Computed values

Within r²SCAN, Ag2Cu7 [Immm] (remark: without LO-TO splitting) is found to have a highest Γ-point phonon frequency of 251 cm⁻¹.
Within HSE, RbSr2IrO5 [Immm] is found to have a max abs(m) in Ir atomic spheres of 0.86 μ_B and a max abs(m) in O atomic spheres of 0.24 μ_B.
C18H17NO [P-1] was studied in r²SCAN+rVV10, where its n(N 2p) per atom summed over filled states equals 3.3 and its N 2p-band center vs. VBM (occupied states) equals -5.17 eV.
Within r²SCAN, amorphous Sb47S53 (remark: a learned potential made the glass) is found to have a static k value of 17.613.
C12H12DyNaO12 [C2221] was studied in r²SCAN+rVV10, where its mean Bader basin volume V_Bader of Na equals 8.7 Å3, its mean Bader basin volume V_Bader of Dy equals 12.8 Å3, its mean Bader basin volume V_Bader of H equals 4.0 Å3, its mean Bader basin volume V_Bader of C equals 8.3 Å3 and its mean Bader basin volume V_Bader of O equals 16.4 Å3.
non-crystalline In12.7Zn9.4W7.2Sn6.9O63.8 was studied in r²SCAN+rVV10 (remark: a learned potential made the glass), where its Cahill-Pohl minimum thermal conductivity at 300 K equals 0.83 W/(m K), its high-temperature limit of the Cahill-Pohl minimum thermal conductivity equals 0.91 W/(m K), its longitudinal wave velocity equals 4.51 km/s and its transverse sound velocity vt equals 2.26 km/s.
Y2MgAg2 [P4/mbm] was studied in r²SCAN, where its absorption cross section per particle volume (C_abs/V) for a small sphere immersed in water, 400 to 700 nm equals 28 μm²/μm³ and its absorption cross section per particle volume (C_abs/V) for a small sphere immersed in water, 700 to 1350 nm equals 6.0 μm²/μm³.
Within r²SCAN, NiPtP [Pmn21] is found to have a real part of the relative permittivity at 633 nm of 1.6 and an ε″(633 nm) of 19.
Within PBEsol+U, LaSi2 [I41/amd] (on the lattice of CmSi2) is found to have an average DOS within approximately ±0.2 eV of the Fermi level of 0.526 states/eV per atom.
Within r²SCAN+rVV10 with HSE06 band edges, a Sb vacancy defect in Bi3SbTe6 [R-3m] is found to have a trap level Et − Ev (+/3-) of 0.18 eV and a trap depth Ec − Et (+/3-) of 0.53 eV.
A neutral Ti vacancy in TiNbMo6 [P4/mmm] (32-atom cell, from the pure elements) was studied in r²SCAN, where its formation energy E_f equals 4.2 eV.
SiO2(101) (P41212) on a chalcopyrite CuBS2(103) substrate, fit 2 was studied in r²SCAN+rVV10, where its closest atomic contact across the interface equals 1.39 Å.
YV2B6 [P6/mmm] was studied in r²SCAN, where its n(Y 4d) per atom summed over filled states equals 2.3, its DOS-weighted average of E − EF over occupied Y 4d states equals -4.45 eV, its n(V 3d) per atom summed over filled states equals 3.7, its DOS-weighted average of E − EF over occupied V 3d states equals -2.47 eV, its n(B 2p) per atom summed over filled states equals 2.5 and its DOS-weighted average of E − EF over occupied B 2p states equals -4.79 eV.
MgMnGa2O6 [R3] (600 K) was studied in r²SCAN+U, where its median mean free path of heat carriers equals 30 nm, its median group speed of heat-conducting phonon modes equals 4.2 km/s and its thermal-conductivity-weighted median phonon lifetime equals 5.6 ps.
GaPoCl [Pnnm] was studied in r²SCAN+rVV10, where its mean Bader charge on gallium atoms equals 0.76 e, its mean Bader charge on polonium atoms equals -0.12 e and its mean Bader charge on chlorine atoms equals -0.65 e.
Within r²SCAN with HSE06 band edges, a substitutional Sb impurity at the Ge site in Ca5Ge3O11 [P-1] (2i site at (0.21, 0.21, 0.02)) is found to have a zero-phonon line for hole capture in charge state -1 of 2.81 eV, a relaxation energy for hole capture in charge state -1 of 1.24 eV, an average phonon energy for hole capture in charge state -1 of 55 meV, a S (Huang–Rhys, lower bound) for h⁺ capture at q = -1 of 22.6, a ΔEb (classical, nonradiative hole capture, q = -1) of 0.50 eV and a peak emission energy Eem for hole capture at charge -1 (if radiative) of 1.57 eV.